First-principles data

crystal  system  method  ΔEf [eV]
orthorhombic YF₃  neutral vacancy on the fluorine sublattice, under fluorine-rich conditions, 8d position at fractional coordinates 0.17, 0.56, 0.88  r2SCAN meta-GGA  6.82